Calculated properties

When tetragonal Ca2PtH4 (space group I4/mmm) is calculated with LAK, the unit-cell volume is 176.8 Å³ and the number of formula units Z is 2.

When monoclinic Cd6TeS5 (space group Cm) is calculated with PET-OMat-S+D3(BJ) (machine-learned potential), the volume of the unit cell is 624.5 Å³, the number of atoms in the cell is 24 and the volume per atom is 26.02 Å³.